{"formula": "Sc4Co2Pt", "sg": "R-3m", "xc": "r2SCAN", "ΔE_hull [meV atom⁻¹]": 133, "E_coh [eV/atom]": 4.95, "electronic DOS g(E_F) [per eV per atom]": 0.57, "Sommerfeld parameter γ from the bare DOS at E_F [mJ/(mol K²)]": 9.31, "ρ [g/cm3]": 6.56, "formation energy with SOC [eV/atom]": -0.482}
{"formula": "ZnFe4Hf5", "sg": "P4/mmm", "xc": "r2SCAN", "ΔE_hull [meV atom⁻¹]": 59, "E_coh [eV/atom]": 5.35, "electronic DOS g(E_F) [per eV per atom]": 0.44, "Sommerfeld parameter γ from the bare DOS at E_F [mJ/(mol K²)]": 10.4, "ρ [g/cm3]": 12.26, "formation energy with SOC [eV/atom]": -0.166}
{"formula": "MoNb2Te6", "sg": "C2/m", "xc": "r2SCAN+rVV10", "ΔE_hull [meV atom⁻¹]": 33, "E_coh [eV/atom]": 4.28, "electronic DOS g(E_F) [per eV per atom]": 0.30, "Sommerfeld parameter γ from the bare DOS at E_F [mJ/(mol K²)]": 6.30, "ρ [g/cm3]": 7.18, "formation energy with SOC [eV/atom]": -0.430}
{"formula": "Nb2BP", "sg": "P63/mmc", "xc": "r2SCAN", "ΔE_hull [meV atom⁻¹]": 41, "E_coh [eV/atom]": 6.55, "electronic DOS g(E_F) [per eV per atom]": 0.27, "Sommerfeld parameter γ from the bare DOS at E_F [mJ/(mol K²)]": 2.56, "ρ [g/cm3]": 6.67}
{"formula": "ZnGdGe", "sg": "P63/mmc", "xc": "r2SCAN", "ΔE_hull [meV atom⁻¹]": 0.0, "E_coh [eV/atom]": 3.87, "electronic DOS g(E_F) [per eV per atom]": 0.19, "Sommerfeld parameter γ from the bare DOS at E_F [mJ/(mol K²)]": 1.38, "ρ [g/cm3]": 7.94}
{"formula": "InIr3Mg2", "sg": "Cmmm", "xc": "r2SCAN", "ΔE_hull [meV atom⁻¹]": 63, "E_coh [eV/atom]": 4.84, "electronic DOS g(E_F) [per eV per atom]": 0.33, "Sommerfeld parameter γ from the bare DOS at E_F [mJ/(mol K²)]": 4.62, "ρ [g/cm3]": 13.27, "formation energy with SOC [eV/atom]": -0.285}
{"formula": "IrNiSrB2", "sg": "I-4m2", "xc": "r2SCAN", "ΔE_hull [meV atom⁻¹]": 83, "E_coh [eV/atom]": 5.67, "electronic DOS g(E_F) [per eV per atom]": 0.33, "Sommerfeld parameter γ from the bare DOS at E_F [mJ/(mol K²)]": 3.90, "ρ [g/cm3]": 8.02, "formation energy with SOC [eV/atom]": -0.472}
{"formula": "Zr2Ta3Fe", "sg": "P63/mmc", "xc": "r2SCAN", "ΔE_hull [meV atom⁻¹]": 23, "E_coh [eV/atom]": 6.68, "electronic DOS g(E_F) [per eV per atom]": 0.73, "Sommerfeld parameter γ from the bare DOS at E_F [mJ/(mol K²)]": 10.32, "ρ [g/cm3]": 11.53, "formation energy with SOC [eV/atom]": -0.037}